r²SCAN gives In3LaMgRh in Pmma a C11 of 101 GPa, a C12 of 68.5 GPa, a C13 of 49.2 GPa, a C22 of 117 GPa, a C23 of 52.7 GPa and a C33 of 119 GPa.